First-principles data

| formula | space group | system | functional | remark | result | measured |
|---|---|---|---|---|---|---|
| AlCdAsSe | R3m | point defect K_Cd | the study of a defect (r²SCAN+rVV10, against HSE06's band edges, with one trapped carrier's self-interaction removed) | - | defect's formation energy in mid-gap, under the growth that favours it 2.41 eV | - |
| LaTi3O6 | Cm | - | r²SCAN+U | - | volume 12 Å³ per atom | - |
| TiLaN2 | P4/nmm | (103) facet | r²SCAN | - | surface energy 1.2 J/m² | - |
| FeAgO3 | R-3 | - | r²SCAN | - | Curie temperature 618 K; mean field temperature 710 K; Curie Weiss temperature 710 K; magnon bandwidth 172 meV | - |
| C5H6F6O2 | P1 | - | r²SCAN+rVV10 | - | electron effective mass 1.20 electron masses | - |
| Cu2GeS3 (010) [Cc] on SiC (110) [F-43m] | - | - | r²SCAN+rVV10 with HSE06 band edges | - | valence offset (film less substrate) 1.21 eV; conduction offset (film less substrate) 0.212 eV | - |
| C3H2N6O2 | P2_12_12_1 | - | r²SCAN+rVV10 | - | mean Bader basin volume (C) 7.3 Å³; mean Bader basin volume (H) 5.0 Å³; mean Bader basin volume (O) 15.9 Å³; mean Bader basin volume (N) 12.7 Å³ | - |
| Ru3Ir3W2 | P-3m1 | - | MACE-MPA-0 (machine-learned potential) | - | bulk modulus 384 GPa | - |
| film of GaP (110) [F-43m] on MgAl2O4 (110) [Fd-3m] | - | - | r²SCAN+rVV10 | - | work of separation 1.18 J/m²; shortest distance across 1.93 Å; interface dipole 1.17 eV | - |
| Fe9O10 | P-1 | - | r²SCAN+U | - | volume 10 Å³ per atom | - |
| BiRb2SbO4 | C2 | -3% [100] uniaxial strain | PBEsol | - | lowest optical phonon at the zone centre (negative if imaginary) 53.13 cm⁻¹; mean electronic relative permittivity 3.938; long-wavelength refractive index (mean over directions) 1.984 | - |
| Cu4NiYb | F-43m | - | r²SCAN | - | shear modulus 43.0 GPa; Young's modulus 115 GPa; Poisson ratio 0.34; density 9.82 g/cm³; hydrostatic bulk modulus 121 GPa; universal anisotropy index 0.04 | - |
| W3Rh5 | Amm2 | - | N12 | - | volume 14 Å³ per atom | - |
| Zn2HgSe3 | Cc | - | Stillinger-Weber (force field) | without LO-TO splitting | highest zone-center phonon 324 cm⁻¹ | - |
| ScRu4B4 | I41/acd | - | r²SCAN | - | states at the Fermi level per eV per atom of its element (Sc 3d) 0.85; states at the Fermi level per eV per atom of its element (Ru 4d) 1.25; states at the Fermi level per eV per atom of its element (B 2p) 0.23 | - |
| In3NaSb2Te2 | P-4m2 | - | HSE06 | - | calculated smallest direct gap 0.798 eV | - |
| rhombohedral KNbO3 | R3m | - | PET-OMat-S (machine-learned potential) | - | mean lattice thermal conductivity at 300 K 7.759 W/(m K); lattice thermal conductivity across the c axis at 300 K 7.768 W/(m K); lattice thermal conductivity along the c axis at 300 K 7.740 W/(m K); mean lattice thermal conductivity at 300 K with a single isotope of each element 7.796 W/(m K) | KNbO3 (orthorhombic, Amm2): thermal conductivity 4 W/(m K) |
| IrSe2 | C2/m | - | r²SCAN | - | mean interband ε2 from 800 to 2500 nm 15 | - |
| film of TiN (100) [Fm-3m] on TiPtSn (110) [F-43m] | - | - | r²SCAN+rVV10 | - | shortest distance across 2.21 Å; interface dipole -1.71 eV | - |
| inverse weberite MnVF5·2H2O | - | - | r²SCAN+U | - | nearest neighbours (O–H) 0.97 Å; nearest neighbours (H–F) 1.84 Å; nearest neighbours (V–F) 1.92 Å; nearest neighbours (Mn–F) 2.14 Å | - |
| HfW2C2 | Immm | on the lattice of TiW2C2 | HSE06 | - | lowest optical phonon at the zone centre (negative if imaginary) 165.2 cm⁻¹ | - |
| SbP3 | R3 | - | PBEsol | - | lowest optical phonon at the zone centre (negative if imaginary) 128.6 cm⁻¹; mean lattice thermal conductivity at 300 K 6.915 W/(m K); lattice thermal conductivity across the c axis at 300 K 6.834 W/(m K); lattice thermal conductivity along the c axis at 300 K 7.076 W/(m K); mean lattice thermal conductivity at 300 K with a single isotope of each element 6.936 W/(m K) | - |
| ordered Rb1.5K0.5AuSb | Pm | - | r²SCAN with spin–orbit coupling | - | valence spin splitting 7 meV; valence spin splitting coefficient α 0.05 eV Å; conduction spin splitting 0.00 meV; conduction spin splitting coefficient α 0.20 eV Å | - |
| ThPb3Na2Te6 | C2/m | - | r²SCAN+rVV10 | - | formation energy -0.9 eV per atom | - |
| GaAgOS | P2_1/c | - | r²SCAN | - | electrons per atom (filled shells, O 2p) 4.9; band centre from the valence band top (filled shells, O 2p) -4.36 eV; electrons per atom (filled shells, S 3p) 4.8; band centre from the valence band top (filled shells, S 3p) -2.54 eV | - |
| ZrVF6 | I4/mmm | - | PBEsol+U | - | largest spin moment on one atom 2.221 μB | - |
| ordered ZrRu2Sn0.25Ge0.75 | Pm-3m | - | PET-OMat-S (machine-learned potential) | - | bulk modulus 199 GPa | - |
| TeSe2 | C2 | -2% uniaxial strain along [010] | rVV10 | doubtful: it relaxed to a cell whose proportions differ from the given one's by over 8% | lowest optical phonon at the zone centre (negative if imaginary) 94.43 cm⁻¹ | - |
| PtTeSe | P3m1 | - | r²SCAN+rVV10 | - | bulk modulus 59 GPa | - |
| ZnSe | R3m | - | r²SCAN | signs depend on the cell's orientation | Pockels coefficient (r33) -2.73 pm/V; Pockels coefficient (r13) 1.27 pm/V; Pockels coefficient (r51) 1.23 pm/V; Pockels coefficient (r22) -0.40 pm/V | - |
| TiIr3 on AlN(000-1) | - | - | r²SCAN | - | interface energy 2.07 J/m² | - |
| Pd2Ta | I4/mmm | - | N12 | - | lowest optical phonon at the zone centre (negative if imaginary) 125.6 cm⁻¹ | - |